Computed values

Within r2SCAN, monoclinic CuTe₃TiTl (P2₁/m, monoclinic) is found to have a calculated VBM–CBM gap of 0.16 eV. L12 Co₃Ti was studied in r2SCAN, where its theoretical density equals 8.08 g/cm3, its cohesive energy (E_coh) equals 4.88 eV/atom and its DOS at the Fermi level equals 0.85 per eV per atom. rhombohedral Li₂NbO₆Sb (R-3, rhombohedral) was studied in LDA (remark: doubtful: it includes the strain energy of another functional's geometry), where its formation energy from the elements equals -2.49 eV/atom. Within r2SCAN, monoclinic CuO₈W₂Yb (P2/c, monoclinic) (temp. 300 K) is found to have a median group velocity vg of the heat carriers in the most thermally resistive direction of 1.3 km s⁻¹ and a median heat-carrier lifetime in the least thermally conductive direction of 5.4 ps. Nb2PdSe6 (C2/m) was studied in r²SCAN+rVV10, where its theoretical density equals 6.36 g/cm3, its decomposition energy (negative if stable) equals -4 meV per atom, its cohesive energy (E_coh) equals 4.61 eV/atom and its DOS at the Fermi level equals 0.17 per eV per atom. tetragonal Ca₂La₄Pd₃Pt₃ (I4/mmm, tetragonal) was studied in LDA, where its density of states N(E) averaged over approximately EF ± 0.4 eV equals 0.583 states/eV per atom. Within r2SCAN, tetragonal magnesium metaborate (MgB₂O₄) (I4₁/acd, tetragonal) is found to have a total magnetic moment per atom of 0.00 μB per atom. rhombohedral La₂MgNiO₆ (R-3, rhombohedral) was studied in r²SCAN+U, where its ratio of bulk to shear moduli (K/G) equals 2.20, its vl equals 6.37 km s⁻¹, its shear wave velocity equals 3.39 km s⁻¹, its average elastic wave velocity vm equals 3.79 km s⁻¹, its Debye temperature equals 501 K and its κ_min equals 1.4 W/(m K).